Compound, Space group, Theory, Result
Ca4SiN4, "P-1, triclinic", r2SCAN shifted to the HSE06 gap, refractive index at 589 nm (at 13° from b) 2.32; refractive index at 589 nm (at 43° from a) 2.38; refractive index at 589 nm (at 44° from c) 2.42
Sc4Zr3O12, P-1, r2SCAN shifted to the HSE06 gap, refractive index at 589 nm (at 60° from c) 2.07; refractive index at 589 nm (at 27° from b) 2.10; refractive index at 589 nm (at 40° from c) 2.11
CaMgSbI, R-3m, r2SCAN+rVV10 shifted to the HSE06 gap, refractive index at 589 nm (across c) 2.81; refractive index at 589 nm (along c) 2.73
AgHg2RhF8, "P2/m, monoclinic", r2SCAN+rVV10 shifted to the HSE06 gap, refractive index at 589 nm (at 32° from a) 1.85; refractive index at 589 nm (along b) 1.96; refractive index at 589 nm (at 43° from c) 2.01
Tl3SmSb2Se6, "C2/m, monoclinic", r2SCAN+rVV10 shifted to the HSE06 gap, refractive index at 589 nm (at 44° from a) 4.95; refractive index at 589 nm (along b) 5.04; refractive index at 589 nm (at 26° from c) 5.08
Sr2Ni(PO4)2, "P21/c, monoclinic", r2SCAN+U shifted to the HSE06 gap, refractive index at 589 nm (along b) 1.66; refractive index at 589 nm (at 40° from a) 1.66; refractive index at 589 nm (at 47° from c) 1.67
K2BaThO4, "P2/m, monoclinic", r2SCAN shifted to the HSE06 gap, refractive index at 589 nm (at 33° from a) 1.79; refractive index at 589 nm (along b) 1.86; refractive index at 589 nm (at 12° from c) 1.89
Ca2Ge3O8, "C2/m, monoclinic", r2SCAN shifted to the HSE06 gap, refractive index at 589 nm (at 5° from a) 1.81; refractive index at 589 nm (nearly perpendicular to the ab plane) 1.83; refractive index at 589 nm (along b) 1.84
KEuP4O12, "P21/c, monoclinic", r2SCAN shifted to the HSE06 gap, refractive index at 589 nm (at 61° from a) 1.57; refractive index at 589 nm (at 25° from c) 1.59; refractive index at 589 nm (along b) 1.59
Rb2BeTe2, Ibam, r2SCAN+rVV10 shifted to the HSE06 gap, refractive index at 589 nm (along a) 2.21; refractive index at 589 nm (along b) 2.24; refractive index at 589 nm (along c) 2.33
SrZr(PO4)2, "C2/m, monoclinic", r2SCAN shifted to the HSE06 gap, refractive index at 589 nm (along b) 1.67; refractive index at 589 nm (at 40° from a) 1.69; refractive index at 589 nm (at 42° from c) 1.72
Na8As2Po, "Immm, orthorhombic", r2SCAN+rVV10 shifted to the HSE06 gap, refractive index at 589 nm (along a) 2.94; refractive index at 589 nm (along b) 3.05; refractive index at 589 nm (along c) 3.04